First-principles data

According to r²SCAN+rVV10, NaYCu₂O₄ [P4/mmm] has an energy above competing phases of 19 meV/atom.
At the r²SCAN+rVV10 level, Zr₂Cu [I4/mcm] shows an energy above competing phases of 14 meV/atom and a states at Fermi level of 1.29 per eV per atom.
According to GGA-PBE, LaRh₂P₂ [I4/mmm] has an energy above competing phases of 60 meV/atom.
According to r²SCAN+rVV10, SrZrSiO₅ [C2/c] has an energy above competing phases of 19 meV/atom.
According to r²SCAN, Mg₂ScRuO₆ [P1] has an energy above competing phases of 25 meV/atom.
According to r²SCAN, LaTaN₃ [Pbam] has an energy above competing phases of 77 meV/atom.
According to r²SCAN+rVV10, LiB₂CN [Pmma] has an energy above competing phases of 58 meV/atom.
According to r²SCAN, Rb₃LuGe₃O₉ [P2₁2₁2₁] has an energy above competing phases of 16 meV/atom.
According to HSE, Zn₃SiO₅ [R3m] has an energy above competing phases of 70 meV/atom.
At the rev-vdW-DF2 level, WB2Se2S2 [P3m1] shows an energy above competing phases of 47 meV/atom.
At the r²SCAN+rVV10 level, MgMn3Te4 [I-42m] shows an energy above competing phases of 52 meV/atom.
According to r²SCAN+rVV10, OsSb₂Te [C2] has an energy above competing phases of 9 meV/atom.